compound	symmetry	functional	unit cell volume [Å³]	number of formula units Z
BaBF<sub>5</sub>	Amm2	r²SCAN	191.1	2